First-principles data

With r2SCAN with HSE06 band edges, we obtain for Mg incorporated on the Y sublattice (MgY) in monoclinic Sr2YSbO6 (space group P21/c) a ZPL (e⁻ capture at q = 0) of 4.64 eV, a structural relaxation energy after a defect of charge 0 captures an electron of 1.20 eV, an average phonon energy ⟨ħω⟩ for electron trapping at a defect of charge 0 of 54 meV, a lower-bound estimate of the Huang–Rhys parameter S for electron trapping in charge state 0 of 22.3, a classical electron capture barrier for charge state 0 of 2.47 eV and a vertical emission energy for radiative electron capture by the 0 state of 3.44 eV. Calculations on a Ca monovacancy (VCa) in rhombohedral Ba2CaC6O6N6 (space group R-3) with r2SCAN with HSE06 band edges (remark: further charges may be stable) yield a ZPL (e⁻ capture at q = -1) of 4.27 eV, a structural relaxation energy after a defect of charge -1 captures an electron of 1.31 eV, an average phonon energy ⟨ħω⟩ for electron trapping at a defect of charge -1 of 111 meV, a classical electron capture barrier for charge state -1 of 1.68 eV, a vertical emission energy for radiative electron capture by the -1 state of 2.96 eV and an emission linewidth at 300 K for electron capture by the -1 charge state of 0.91 eV. With r2SCAN with HSE06 band edges, we obtain for a H interstitial defect (H_i) in triclinic Fe3Al2Si3 (space group P-1) (remark: further charges may be stable) a ZPL (e⁻ capture at q = +1) of 0.55 eV, a structural relaxation energy after a defect of charge +1 captures an electron of 0.09 eV, a vertical emission energy for radiative electron capture by the +1 state of 0.46 eV and an emission linewidth at 300 K for electron capture by the +1 charge state of 0.16 eV. Calculations on a Cl self-interstitial (Cl_i) in monoclinic AlICl6 (space group P21) with r2SCAN+rVV10 with HSE06 band edges (remark: From another starting structure this defect rearranged the whole cell, so a lower form exists, its energies are upper limits, and its levels may be wrong) yield a ZPL (e⁻ capture at q = 0) of 1.92 eV, a structural relaxation energy after a defect of charge 0 captures an electron of 1.24 eV, a vertical emission energy for radiative electron capture by the 0 state of 0.69 eV and an emission linewidth at 300 K for electron capture by the 0 charge state of 0.61 eV. With r2SCAN with HSE06 band edges, we obtain for Co on C's site in 3C-SiC (space group F-43m) (remark: further charges may be stable) a ZPL (e⁻ capture at q = +2) of 1.66 eV, a structural relaxation energy after a defect of charge +2 captures an electron of 0.37 eV, an average phonon energy ⟨ħω⟩ for electron trapping at a defect of charge +2 of 73 meV, a lower-bound estimate of the Huang–Rhys parameter S for electron trapping in charge state +2 of 5.0, a classical electron capture barrier for charge state +2 of 1.14 eV and a vertical emission energy for radiative electron capture by the +2 state of 1.29 eV. Calculations on a Si monovacancy (VSi) in wurtzite-stannite Cu2HgSiSe4 with r2SCAN with HSE06 band edges (remark: further charges may be stable) yield a ZPL (e⁻ capture at q = +2) of 0.53 eV, a structural relaxation energy after a defect of charge +2 captures an electron of 0.31 eV, an average phonon energy ⟨ħω⟩ for electron trapping at a defect of charge +2 of 16 meV, a lower-bound estimate of the Huang–Rhys parameter S for electron trapping in charge state +2 of 19.0 and a classical electron capture barrier for charge state +2 of 0.04 eV. Calculations on N incorporated on the O sublattice (NO) in ordered inverse spinel Zn2SnO4 (space group P4122) (site 8d at 0.26 0.48 0.99) with HSE06 hybrid DFT yield a zero-phonon line (ZPL) for hole capture at q = -1 of 1.83 eV, a relaxation energy for hole capture in charge state -1 of 0.94 eV, a mean phonon energy of the q → q + 1 hole-capture transition with q = -1 of 50 meV, a lower bound on the HR factor for hole capture at charge -1 of 18.6, a classical activation barrier to radiationless hole capture at a centre of charge -1 of 0.21 eV and a luminescence peak if a centre of charge -1 captures a hole radiatively of 0.89 eV. Calculations on Zr incorporated on the Ga sublattice (ZrGa) in cubic GaAs with DD-RSH-CAM yield a zero-phonon line (ZPL) for hole capture at q = 0 of 1.17 eV, a relaxation energy for hole capture in charge state 0 of 0.12 eV, a luminescence peak if a centre of charge 0 captures a hole radiatively of 1.06 eV and a PL FWHM (300 K, hole capture, initial charge 0) of 0.18 eV. Calculations on Ba incorporated on the Au sublattice (BaAu) in cubic Au3NbTe4 (space group P-43m) with r2SCAN+rVV10 with HSE06 band edges (remark: further charges may be stable) yield a zero-phonon line (ZPL) for hole capture at q = 0 of 0.96 eV, a relaxation energy for hole capture in charge state 0 of 0.09 eV, a luminescence peak if a centre of charge 0 captures a hole radiatively of 0.87 eV and a PL FWHM (300 K, hole capture, initial charge 0) of 0.16 eV. Calculations on a Se self-interstitial (Se_i) in monoclinic YBiSe3 (space group P21/m) with r2SCAN+rVV10 with HSE06 band edges (remark: further charges may be stable) yield a ZPL (e⁻ capture at q = -1) of 0.98 eV, a structural relaxation energy after a defect of charge -1 captures an electron of 0.81 eV, an average phonon energy ⟨ħω⟩ for electron trapping at a defect of charge -1 of 14 meV, a lower-bound estimate of the Huang–Rhys parameter S for electron trapping in charge state -1 of 59.1 and a classical electron capture barrier for charge state -1 of 0.01 eV. With r2SCAN with HSE06 band edges, we obtain for a Te self-interstitial (Te_i) in monoclinic CaTe2O5 (space group P21/c) a zero-phonon line (ZPL) for hole capture at q = +1 of 2.55 eV, a relaxation energy for hole capture in charge state +1 of 1.00 eV, a mean phonon energy of the q → q + 1 hole-capture transition with q = +1 of 39 meV, a luminescence peak if a centre of charge +1 captures a hole radiatively of 1.55 eV and a PL FWHM (300 K, hole capture, initial charge +1) of 0.58 eV. With r2SCAN+rVV10 with HSE06 band edges, we obtain for interstitial Dy in DyPSe3S (space group P-1) (remark: further charges may be stable) a ZPL (e⁻ capture at q = +3) of 1.47 eV, a structural relaxation energy after a defect of charge +3 captures an electron of 0.29 eV, an average phonon energy ⟨ħω⟩ for electron trapping at a defect of charge +3 of 18 meV, a lower-bound estimate of the Huang–Rhys parameter S for electron trapping in charge state +3 of 16.6, a classical electron capture barrier for charge state +3 of 1.19 eV and a vertical emission energy for radiative electron capture by the +3 state of 1.18 eV. With HSE06 hybrid DFT, we obtain for a Mn interstitial defect (Mn_i) in wurtzite AlN (space group P63mc) a ZPL (e⁻ capture at q = +2) of 3.06 eV, a structural relaxation energy after a defect of charge +2 captures an electron of 0.66 eV, an average phonon energy ⟨ħω⟩ for electron trapping at a defect of charge +2 of 90 meV, a lower-bound estimate of the Huang–Rhys parameter S for electron trapping in charge state +2 of 7.4, a classical electron capture barrier for charge state +2 of 2.17 eV and a vertical emission energy for radiative electron capture by the +2 state of 2.40 eV. With r2SCAN with HSE06 band edges, we obtain for a Li interstitial defect (Li_i) in orthorhombic ZrO2 (space group Pca21) (remark: further charges may be stable) a zero-phonon line (ZPL) for hole capture at q = 0 of 4.79 eV, a relaxation energy for hole capture in charge state 0 of 0.90 eV, a mean phonon energy of the q → q + 1 hole-capture transition with q = 0 of 64 meV, a lower bound on the HR factor for hole capture at charge 0 of 14.1, a classical activation barrier to radiationless hole capture at a centre of charge 0 of 4.20 eV and a luminescence peak if a centre of charge 0 captures a hole radiatively of 3.89 eV. With r2SCAN with HSE06 band edges, we obtain for an As monovacancy (VAs) in trigonal CaAs2O6 (space group P-31m) a ZPL (e⁻ capture at q = 0) of 2.89 eV, a structural relaxation energy after a defect of charge 0 captures an electron of 1.72 eV, an average phonon energy ⟨ħω⟩ for electron trapping at a defect of charge 0 of 76 meV, a lower-bound estimate of the Huang–Rhys parameter S for electron trapping in charge state 0 of 22.7, a classical electron capture barrier for charge state 0 of 0.20 eV and a vertical emission energy for radiative electron capture by the 0 state of 1.16 eV. With HSE06 hybrid DFT, we obtain for Cu incorporated on the Zn sublattice (CuZn) in wurtzite ZnS (remark: further charges may be stable) a ZPL (e⁻ capture at q = 0) of 2.37 eV, a structural relaxation energy after a defect of charge 0 captures an electron of 0.23 eV, an average phonon energy ⟨ħω⟩ for electron trapping at a defect of charge 0 of 34 meV, a lower-bound estimate of the Huang–Rhys parameter S for electron trapping in charge state 0 of 6.9, a classical electron capture barrier for charge state 0 of 4.89 eV and a vertical emission energy for radiative electron capture by the 0 state of 2.14 eV. With r2SCAN+rVV10 with HSE06 band edges, we obtain for S on Sb's site in Sb2S3 (space group C2/m) (site 4i at 0.01 0 0.29) (remark: further charges may be stable) a ZPL (e⁻ capture at q = +1) of 1.05 eV and a classical electron capture barrier for charge state +1 of 0.00 eV. Calculations on Cl on O's site in AlSiO3 (space group P-31m) with r2SCAN with HSE06 band edges yield a zero-phonon line (ZPL) for hole capture at q = 0 of 4.45 eV, a relaxation energy for hole capture in charge state 0 of 1.88 eV, a mean phonon energy of the q → q + 1 hole-capture transition with q = 0 of 60 meV, a lower bound on the HR factor for hole capture at charge 0 of 31.3, a classical activation barrier to radiationless hole capture at a centre of charge 0 of 0.87 eV and a luminescence peak if a centre of charge 0 captures a hole radiatively of 2.56 eV. Calculations on O incorporated on the Sb sublattice (OSb) in tetragonal ordered GaSb0.5P0.5 (space group I-42d) with r2SCAN with HSE06 band edges (remark: further charges may be stable) yield a ZPL (e⁻ capture at q = +1) of 0.85 eV, a structural relaxation energy after a defect of charge +1 captures an electron of 0.24 eV, an average phonon energy ⟨ħω⟩ for electron trapping at a defect of charge +1 of 15 meV, a lower-bound estimate of the Huang–Rhys parameter S for electron trapping in charge state +1 of 15.7, a classical electron capture barrier for charge state +1 of 0.40 eV and a vertical emission energy for radiative electron capture by the +1 state of 0.62 eV. With r2SCAN with HSE06 band edges, we obtain for Er incorporated on the Ca sublattice (ErCa) in tetragonal Ca2ThSi8O20 (space group I422) a zero-phonon line (ZPL) for hole capture at q = 0 of 5.95 eV, a relaxation energy for hole capture in charge state 0 of 1.12 eV, a mean phonon energy of the q → q + 1 hole-capture transition with q = 0 of 70 meV, a classical activation barrier to radiationless hole capture at a centre of charge 0 of 5.21 eV, a luminescence peak if a centre of charge 0 captures a hole radiatively of 4.83 eV and a PL FWHM (300 K, hole capture, initial charge 0) of 0.71 eV. With r2SCAN with HSE06 band edges, we obtain for interstitial O in CeHf3O8 (space group P-1) a ZPL (e⁻ capture at q = -1) of 2.24 eV, a structural relaxation energy after a defect of charge -1 captures an electron of 1.37 eV, an average phonon energy ⟨ħω⟩ for electron trapping at a defect of charge -1 of 51 meV, a lower-bound estimate of the Huang–Rhys parameter S for electron trapping in charge state -1 of 26.8, a classical electron capture barrier for charge state -1 of 0.14 eV and a vertical emission energy for radiative electron capture by the -1 state of 0.87 eV. Calculations on Si incorporated on the Ga sublattice (SiGa) in orthorhombic CaGaO(BO3) (space group Ccc2) with r2SCAN with HSE06 band edges yield a zero-phonon line (ZPL) for hole capture at q = 0 of 5.18 eV, a relaxation energy for hole capture in charge state 0 of 2.21 eV, a mean phonon energy of the q → q + 1 hole-capture transition with q = 0 of 66 meV, a lower bound on the HR factor for hole capture at charge 0 of 33.6, a classical activation barrier to radiationless hole capture at a centre of charge 0 of 0.99 eV and a luminescence peak if a centre of charge 0 captures a hole radiatively of 2.97 eV. With r2SCAN with HSE06 band edges, we obtain for interstitial Fe in α-AlF3 (space group R-3c) a zero-phonon line (ZPL) for hole capture at q = +1 of 5.97 eV, a relaxation energy for hole capture in charge state +1 of 1.44 eV, a mean phonon energy of the q → q + 1 hole-capture transition with q = +1 of 67 meV, a lower bound on the HR factor for hole capture at charge +1 of 21.5, a classical activation barrier to radiationless hole capture at a centre of charge +1 of 3.55 eV and a luminescence peak if a centre of charge +1 captures a hole radiatively of 4.52 eV. With r2SCAN with HSE06 band edges, we obtain for Zr incorporated on the Tm sublattice (ZrTm) in rhombohedral RbTmO2 (space group R-3m) (remark: further charges may be stable) a zero-phonon line (ZPL) for hole capture at q = 0 of 4.51 eV, a relaxation energy for hole capture in charge state 0 of 0.99 eV, a mean phonon energy of the q → q + 1 hole-capture transition with q = 0 of 60 meV, a lower bound on the HR factor for hole capture at charge 0 of 16.6, a classical activation barrier to radiationless hole capture at a centre of charge 0 of 3.12 eV and a luminescence peak if a centre of charge 0 captures a hole radiatively of 3.52 eV.